{"formula": "Al₄NiNd", "sg": "Cmcm", "xc": "DFT-r2SCAN", "average Nd Bader charge [e]": 1.23, "average Ni Bader charge [e]": -3.53, "average Al Bader charge [e]": 0.58}
{"formula": "Ta₃ZrSi₂", "sg": "Fmm2", "xc": "DFT-PBEsol", "density of states N(E) averaged over approximately EF ± 0.2 eV [states/eV per atom]": 0.592}
{"formula": "FeSbAs", "sg": "P2₁/c", "xc": "DFT-r2SCAN", "Fe-3d N(EF) per eV per Fe atom": 0.31, "Sb-5s N(EF) per eV per Sb atom": 0.005, "Sb-5p N(EF) per eV per Sb atom": 0.074, "As-4s N(EF) per eV per As atom": 0.006, "As-4p N(EF) per eV per As atom": 0.057}
{"formula": "Cd₂IrSr₂", "sg": "C2/m", "xc": "r²SCAN+D3(BJ)-ATM+SOC", "remark": "doubtful: it includes the strain energy of another functional's geometry", "heat of formation [eV per atom]": -0.28}
{"formula": "RuYLa", "sg": "P6̄2m", "xc": "DFT-r2SCAN", "plasma frequency [eV]": 2.43, "Fermi velocity vF (rms) [×10⁵ m/s]": 2.75, "ρ·λ [×10⁻¹⁶ Ω m²]": 26.6, "lowest plasma frequency ωp [eV]": 2.42, "max. plasma freq. [eV]": 2.45, "figure of merit ρλ along the optimal transport axis [×10⁻¹⁶ Ω m²]": 25.1}
{"formula": "PbFI", "case": "atomically thin sheet, uniaxial strain εyy = -1%, y in-plane and ⊥ shortest lattice vector", "xc": "N12-SX", "computed smallest valence-to-conduction band gap at the same k-point [eV]": 3.725, "strain energy per atom [meV/atom]": 0.646, "uniaxial membrane stress (negative in compression) [N/m]": -0.449}
{"formula": "amorphous Zr67B19La14", "xc": "DFT-r2SCAN", "remark": "a learned potential made the glass; not converged", "absolute Seebeck coefficient at 300 K [uV/K]": 1.2}
{"formula": "AlY₃Po₆", "sg": "Cmc2₁", "case": "temperature: 300", "xc": "Boltzmann equation in r²SCAN", "mean κ_lat at T = 300 K obtained by solving the phonon Boltzmann equation with r2SCAN force constants [W/mK]": 1.09, "lattice contribution to the thermal conductivity along the least conducting axis at 300 K, calculated by solving the BTE with the r²SCAN functional [W/mK]": 0.91, "max/min LTC anisotropy at 300 K (DFT-r2SCAN + BTE)": 1.30, "⟨Γ/ω⟩ (phonon BTE, r2SCAN, 300 K) [%]": 2.20, "relative coherence contribution to the lattice thermal conductivity at 300 K (BTE, r2SCAN) [%]": 9.23}
{"formula": "Bi₂RhCoHf₂", "sg": "Pm", "xc": "DFT-r2SCAN", "formation energy relative to the convex hull [meV/atom]": 10, "cohesive energy (E_coh) [eV per atom]": 5.10, "calculated density [g/cc]": 12.62, "SOC-corrected formation energy [eV per atom]": -0.472}
{"formula": "SrS2", "sg": "I4/mcm", "case": "F on S's site, in the growth that favours it most", "xc": "r²SCAN with HSE06 band edges", "remark": "further charges may be stable", "defect formation enthalpy with the Fermi energy at midgap [eV]": 1.03}
{"formula": "NiGa(BO3)2", "sg": "P-1", "case": "at 300 K", "xc": "r²SCAN+U", "frequency at 50% cumulative lattice thermal conductivity [cm⁻¹]": 112, "frequency at 90% cumulative lattice thermal conductivity [cm⁻¹]": 279}
{"formula": "orthorhombic perovskite TmLaO₃", "xc": "r²SCAN shifted to the HSE06 gap", "refractive index na at 589 nm": 2.00, "RI at 589 nm (along b)": 1.97, "n (E ∥ c, λ = 589 nm)": 2.02}
{"formula": "Ba₂GeS₄", "sg": "Pnma", "xc": "r²SCAN+rVV10", "phonon free energy Fph(50 K) [meV/atom]": 31, "phonon free energy Fph(100 K) [meV/atom]": 26, "phonon free energy Fph(200 K) [meV/atom]": 3, "phonon free energy Fph(298 K) [meV/atom]": -30, "phonon free energy Fph(600 K) [meV/atom]": -174, "phonon free energy Fph(1000 K) [meV/atom]": -424}
{"formula": "SnHf₃N", "sg": "Cmcm", "xc": "DFT-r2SCAN", "volume per atom [Å^3/atom]": 17.5}
{"formula": "MnCaSe₂", "sg": "R3̄m", "case": "at 600 kelvin", "xc": "DFT-r2SCAN", "cubic-to-harmonic force ratio in percent at classical thermal displacements": 30, "percent of heat-carrying phonon scattering due to four-phonon processes": 31, "percentage contribution of tunneling to thermal conductivity": 21}
{"formula": "Tutton's salt (NH₄)₂Co(SO₄)₂·6H₂O", "xc": "r²SCAN+U+rVV10", "Curie–Weiss θ [K]": 0.026, "lab value": "Curie-Weiss temperature -22 K (magnetic susceptibility)"}
{"formula": "TaV", "sg": "Cmmm", "xc": "PET-OMAD-S (machine-learned potential)", "heat of formation [eV per atom]": 0.08}
{"formula": "Ga₁₁PdMg₁₇", "sg": "Cm", "xc": "DFT-r2SCAN", "plasma frequency [eV]": 3.59, "Fermi velocity vF (rms) [×10⁵ m/s]": 5.22, "ρ·λ [×10⁻¹⁶ Ω m²]": 21.5, "lowest plasma frequency ωp [eV]": 3.47, "max. plasma freq. [eV]": 3.74, "figure of merit ρλ along the optimal transport axis [×10⁻¹⁶ Ω m²]": 20.0}
{"formula": "C₇H₃NF₂", "sg": "P1̄", "xc": "r²SCAN+rVV10", "effective hole mass along a direction tilted 2° from the c axis [mₑ]": 2.7, "hole effective mass at 22 degrees from the direction perpendicular to the bc plane [mₑ]": 9.6, "hole mass 14° off [11̄0] [mₑ]": 25}
{"formula": "Cu6Zn3Sn3Se4S8", "sg": "Cm", "case": "N on Se's site, site 2a at 0.22 0 0.42, in the growth that favours it most", "xc": "r²SCAN with HSE06 band edges", "defect formation energy ΔHD,q (q = 0, EF = EV) [eV]": 3.10, "defect formation energy ΔHD,q (q = -1, EF = EV) [eV]": 3.15}
{"formula": "LaCuO₃ (011̄2) deposited on SrTiO₃ (100), lattice match 3", "xc": "r²SCAN+rVV10", "remark": "this method failed a lab check: work of separation", "work of separation [J m⁻²]": 3.09}
{"formula": "amorphous Al-Zr-Nb-O (cation ratio Al:Zr:Nb = 67:27:6)", "xc": "r²SCAN+rVV10", "remark": "a learned potential made the glass", "harmonic phonon specific heat at 500 K [J g⁻¹ K⁻¹]": 0.762, "harmonic phonon specific heat at 600 K [J g⁻¹ K⁻¹]": 0.797}
{"formula": "magnesium indium selenide", "sg": "I4̄", "case": "substitutional Cd on the In site", "xc": "r²SCAN+rVV10, against HSE06's band edges", "energy of the defect's acceptor level (E_VBM = 0) [eV]": 0.77, "deepest defect transition level, from the nearer of the VBM and CBM [eV]": 0.77, "photon energy at the acceptor emission maximum [eV]": 0.83, "classical capture barrier [eV]": 0.25}
{"formula": "Al₃Mn", "sg": "P4₂/mnm", "xc": "DFT-r2SCAN", "magnetization M [μ_B/atom]": 0.00}